Simulation summary

Task: estimate the r2SCAN result for ScCoIn5 in P4/mmm.
Answer: bulk resistivity times mean free path along the axis where the product is largest 25.5 ×10⁻¹⁶ Ω m²

Task: estimate the r2SCAN result for VCoRhZn in P4mm.
Answer: bulk resistivity times mean free path along the axis where the product is largest 20.0 ×10⁻¹⁶ Ω m²